Computed values

With r²SCAN, we obtain for RbLi2P in Pmmn a mh* along a of 0.30 m_0, a b-axis hole effective mass of 0.95 m_0 and a c-axis hole mass mh,c of 32 m_0.
Calculations on ordered TiI1.5Cl1.5 in Pm with r²SCAN+U+rVV10 shifted to the HSE06 gap yield a long-wavelength refractive index of 2.15, a high-frequency dielectric constant of 4.62, an index of refraction at 589 nm of 2.33, a birefringence in the long-wavelength limit of 0.242, a birefringence at a wavelength of 589 nm of 0.355 and a direct absorption edge (α = 1 μm⁻¹) of 2.36 eV.
With r²SCAN with HSE06 band edges, we obtain for a F-for-Se substitution in ZnBeSe2 in I-42d an E(1+/1-) - E_VBM of 1.99 eV and an E_CBM - E(1+/1-) of 1.62 eV.
With r²SCAN+U, we obtain for Cu3NiF6 in P-1 a stiffness coefficient c11 of 39.0 GPa, a stiffness coefficient c12 of 42.0 GPa, a stiffness coefficient c13 of 39.9 GPa, a stiffness coefficient c22 of 90.3 GPa, a stiffness coefficient c23 of 58.0 GPa and a stiffness coefficient c33 of 121 GPa.
With r²SCAN+rVV10 with HSE06 band edges, we obtain for a Sb-for-Se substitution in In3AsSe3 in Cm (Wyck. 2a, frac. coords. 0.68 0 0.53) (remark: further charges may be stable) a zero-phonon line (ZPL) for electron capture at q = 0 of 0.42 eV, a Franck-Condon shift dFC for capture of an electron by a center of charge 0 of 0.50 eV, an average phonon energy for electron capture in charge state 0 of 16 meV, a HR factor S, lower limit (e⁻ capture, charge state 0) of 30.9 and a classical NMP barrier (e⁻ capture, initial charge state 0) of 0.00 eV.
Calculations on aluminum diboride (AlB2) in P6/mmm (600 K) with r²SCAN yield a median mean free path of heat carriers of 5.0 nm, a median speed of heat-carrying phonons of 8.1 km s⁻¹ and a median lifetime of heat-carrying phonons of 0.65 ps.
Calculations on Pb7Br2F12 in P-6 with r²SCAN yield a nearest-neighbour bond length d(Pb–F) of 2.41 angstrom and a nearest-neighbour bond length d(Pb–Br) of 3.24 angstrom.
Calculations on TiTaZnC in R3m with GGA-PBEsol (remark: without LO-TO splitting) yield an ω_max(Γ) of 694 1/cm.
Calculations on RbSi3As3 in Pmn21 with r²SCAN+rVV10 yield a net magnetic moment μ of 0.00 μB per atom.
Calculations on PtSc7Br12 in R-3 with r²SCAN+rVV10 yield a nearest-neighbour bond length d(Pt–Sc) of 2.54 angstrom and a nearest-neighbour bond length d(Sc–Br) of 2.72 angstrom.
Calculations on NbAuAl in P63/mmc with SevenNet-l3i5 (machine-learned potential) yield a formation enthalpy of -0.38 eV atom⁻¹.
With r²SCAN, we obtain for Pd6Cu3In in P21/m a N_4d(EF) of Pd in states/(eV·Pd atom) of 0.25, a N_3d(EF) of Cu in states/(eV·Cu atom) of 0.16, a N_5s(EF) of In in states/(eV·In atom) of 0.072 and a N_5p(EF) of In in states/(eV·In atom) of 0.24.
With r²SCAN+rVV10 with HSE06 band edges, we obtain for La10Si8O3(10-10) on SnNb2O6(100) (remark: this method failed a lab check: a barrier's change between two metals on one substrate) an electron barrier height of 0.59 eV and a hole barrier height of 1.89 eV.
Calculations on Ti on InAlP2(001) with r²SCAN with HSE06 band edges (remark: this method failed a lab check: a barrier's change between two contacts on one III–V crystal; this method failed a lab check: a barrier's change between two nitrides or other such compounds on Si or Ge) yield an electron barrier height of 0.92 eV and a hole barrier height of 1.31 eV.
With r²SCAN+rVV10, we obtain for Cu(100) with a CuTe(001) overlayer a separation work of 1.10 J/m^2, a shortest interfacial contact distance of 2.70 angstrom and a work function of CuTe minus that of Cu of -0.0279 eV.
With r²SCAN, we obtain for Zr2NiAs2 in P63/mmc a nearest-neighbour bond length d(Ni–As) of 2.26 angstrom and a nearest-neighbour bond length d(Zr–As) of 2.70 angstrom.